Simulation summary

r²SCAN predicts that Y5Fe2 in C2/c has a nearest neighbours (Y–Fe) of 2.79 Å.
r²SCAN gives CsH3F4 in R-3c a nearest neighbours (H–F) of 0.98 Å and a nearest neighbours (Cs–F) of 3.05 Å.
r²SCAN gives FeMnTaZr in #216 a nearest neighbours (Ta–Mn) of 2.69 Å, a nearest neighbours (Zr–Fe) of 2.69 Å and a nearest neighbours (Zr–Mn) of 2.69 Å.
r2SCAN+rVV10 gives C13H14BrN3O2 in #2 a nearest neighbours (H–N) of 1.01 Å, a nearest neighbours (C–H) of 1.08 Å, a nearest neighbours (C–O) of 1.22 Å, a nearest neighbours (C–N) of 1.33 Å, a nearest neighbours (C–C) of 1.38 Å and a nearest neighbours (C–Br) of 1.91 Å.
r²SCAN predicts that IrFeTi4 in #123 has a nearest neighbours (Ti–Fe) of 2.58 Å and a nearest neighbours (Ti–Ir) of 2.67 Å.
r²SCAN gives Lu6Zn23 in Fm-3m a nearest neighbours (Zn–Zn) of 2.53 Å and a nearest neighbours (Lu–Zn) of 3.02 Å.
r2SCAN+rVV10 predicts that ZrTl2I4Cl2 in #12 has a nearest neighbours (Zr–Cl) of 2.43 Å, a nearest neighbours (Zr–I) of 2.87 Å and a nearest neighbours (Tl–Cl) of 3.32 Å.
r²SCAN predicts that Pt2Pd8Ni in #12 has a nearest neighbours (Ni–Pd) of 2.68 Å, a nearest neighbours (Pd–Pd) of 2.69 Å and a nearest neighbours (Pt–Pt) of 2.74 Å.
r2SCAN+rVV10 gives C7H8BrNO2 in #14 a nearest neighbours (H–O) of 1.00 Å, a nearest neighbours (H–N) of 1.03 Å, a nearest neighbours (C–H) of 1.08 Å, a nearest neighbours (C–O) of 1.23 Å, a nearest neighbours (C–C) of 1.38 Å and a nearest neighbours (H–Br) of 2.17 Å.
r2SCAN+rVV10 predicts that SnCdNa2Se2S2 in #5 has a nearest neighbours (Sn–S) of 2.41 Å, a nearest neighbours (Sn–Se) of 2.53 Å, a nearest neighbours (Cd–S) of 2.55 Å and a nearest neighbours (Na–S) of 2.80 Å.
r²SCAN gives Ga3In8Sr3 in #71 a nearest neighbours (In–Ga) of 2.90 Å, a nearest neighbours (In–In) of 2.90 Å, a nearest neighbours (Sr–Ga) of 3.30 Å and a nearest neighbours (Sr–In) of 3.52 Å.
r²SCAN gives SrSn2F11 in Cmmm a nearest neighbours (Sn–F) of 1.94 Å, a nearest neighbours (F–F) of 2.16 Å and a nearest neighbours (Sr–F) of 2.53 Å.
r2SCAN+U predicts that Ti4Cu3YO12 in #204 has a nearest neighbours (Ti–O) of 1.96 Å, a nearest neighbours (Cu–O) of 2.00 Å and a nearest neighbours (Y–O) of 2.56 Å.
r2SCAN+rVV10 gives InBiSrCl6 in #163 a nearest neighbours (Bi–Cl) of 2.72 Å, a nearest neighbours (Sr–Cl) of 2.89 Å and a nearest neighbours (In–Cl) of 3.13 Å.
r²SCAN predicts that Zr2Cr4Fe3C3 in C2/c has a nearest neighbours (Cr–C) of 1.94 Å, a nearest neighbours (Zr–C) of 2.30 Å and a nearest neighbours (Fe–Fe) of 2.54 Å.
r²SCAN predicts that NbTi4S8 in #166 has a nearest neighbours (Ti–S) of 2.42 Å and a nearest neighbours (Nb–S) of 2.47 Å.